Computed values

Compound	Space group	Method	Result
ErCoO3	Pnma	r²SCAN+U	u_rms(Er) along a at 298 K 0.056 Å; b-axis RMS displacement of Er at 298 K 0.059 Å; root mean square atomic displacement (Er, ∥ c, 298 K) 0.061 Å; u_rms(Co) along a at 298 K 0.049 Å; b-axis RMS displacement of Co at 298 K 0.048 Å; root mean square atomic displacement (Co, ∥ c, 298 K) 0.050 Å
BaCuMgF7	P21/c	r²SCAN	u_rms(Ba) along a at 298 K 0.096 Å; b-axis RMS displacement of Ba at 298 K 0.091 Å; root mean square atomic displacement (Ba, ∥ c, 298 K) 0.093 Å; u_rms(Cu) along a at 298 K 0.077 Å; b-axis RMS displacement of Cu at 298 K 0.075 Å; root mean square atomic displacement (Cu, ∥ c, 298 K) 0.075 Å
NiTiO3 (nickel titanate)	No. 161	r²SCAN+U	root mean square atomic displacement (Ni, ∥ c, 298 K) 0.066 Å; 298 K rms displacement ⟨u_⊥c²⟩^(1/2) of nickel atoms 0.065 Å; root mean square atomic displacement (Ti, ∥ c, 298 K) 0.058 Å; 298 K rms displacement ⟨u_⊥c²⟩^(1/2) of titanium atoms 0.061 Å; root mean square atomic displacement (O, ∥ c, 298 K) 0.072 Å; 298 K rms displacement ⟨u_⊥c²⟩^(1/2) of oxygen atoms 0.070 Å
BaF4H2O2Te	No. 31	r²SCAN	u_rms(Te) along a at 298 K 0.103 Å; b-axis RMS displacement of Te at 298 K 0.111 Å; root mean square atomic displacement (Te, ∥ c, 298 K) 0.106 Å; u_rms(O) along a at 298 K 0.110 Å; b-axis RMS displacement of O at 298 K 0.132 Å; root mean square atomic displacement (O, ∥ c, 298 K) 0.130 Å
Nb3Si	I-4	r²SCAN	root mean square atomic displacement (Nb, ∥ c, 298 K) 0.067 Å; 298 K rms displacement ⟨u_⊥c²⟩^(1/2) of niobium atoms 0.069 Å; root mean square atomic displacement (Si, ∥ c, 298 K) 0.070 Å; 298 K rms displacement ⟨u_⊥c²⟩^(1/2) of silicon atoms 0.074 Å
Ba2Mn2OSb2	No. 194	r²SCAN+rVV10	root mean square atomic displacement (Ba, ∥ c, 298 K) 0.098 Å; 298 K rms displacement ⟨u_⊥c²⟩^(1/2) of barium atoms 0.099 Å; root mean square atomic displacement (Mn, ∥ c, 298 K) 0.091 Å; 298 K rms displacement ⟨u_⊥c²⟩^(1/2) of manganese atoms 0.100 Å; root mean square atomic displacement (Sb, ∥ c, 298 K) 0.102 Å; 298 K rms displacement ⟨u_⊥c²⟩^(1/2) of antimony atoms 0.091 Å
Bi2Ho6Rh	No. 189	r²SCAN+rVV10	root mean square atomic displacement (Ho, ∥ c, 298 K) 0.107 Å; 298 K rms displacement ⟨u_⊥c²⟩^(1/2) of holmium atoms 0.094 Å; root mean square atomic displacement (Rh, ∥ c, 298 K) 0.086 Å; 298 K rms displacement ⟨u_⊥c²⟩^(1/2) of rhodium atoms 0.172 Å; root mean square atomic displacement (Bi, ∥ c, 298 K) 0.090 Å; 298 K rms displacement ⟨u_⊥c²⟩^(1/2) of bismuth atoms 0.086 Å
Cl4SSm2	No. 15	r²SCAN	u_rms(Sm) along a at 298 K 0.102 Å; b-axis RMS displacement of Sm at 298 K 0.097 Å; root mean square atomic displacement (Sm, ∥ c, 298 K) 0.088 Å; u_rms(S) along a at 298 K 0.096 Å; b-axis RMS displacement of S at 298 K 0.098 Å; root mean square atomic displacement (S, ∥ c, 298 K) 0.088 Å
BaCuO7P2	No. 2	r²SCAN	u_rms(P) along a at 298 K 0.072 Å; b-axis RMS displacement of P at 298 K 0.092 Å; root mean square atomic displacement (P, ∥ c, 298 K) 0.073 Å; u_rms(O) along a at 298 K 0.098 Å; b-axis RMS displacement of O at 298 K 0.116 Å; root mean square atomic displacement (O, ∥ c, 298 K) 0.093 Å
double perovskite strontium magnesium molybdate	No. 14	r²SCAN	u_rms(Mo) along a at 298 K 0.059 Å; b-axis RMS displacement of Mo at 298 K 0.058 Å; root mean square atomic displacement (Mo, ∥ c, 298 K) 0.061 Å; u_rms(O) along a at 298 K 0.093 Å; b-axis RMS displacement of O at 298 K 0.098 Å; root mean square atomic displacement (O, ∥ c, 298 K) 0.094 Å
F5GaMg	No. 19	r²SCAN	u_rms(Mg) along a at 298 K 0.087 Å; b-axis RMS displacement of Mg at 298 K 0.083 Å; root mean square atomic displacement (Mg, ∥ c, 298 K) 0.087 Å; u_rms(Ga) along a at 298 K 0.078 Å; b-axis RMS displacement of Ga at 298 K 0.075 Å; root mean square atomic displacement (Ga, ∥ c, 298 K) 0.081 Å
Ca3Mo2O7	No. 9	r²SCAN+U	u_rms(O) along a at 298 K 0.083 Å; b-axis RMS displacement of O at 298 K 0.084 Å; root mean square atomic displacement (O, ∥ c, 298 K) 0.085 Å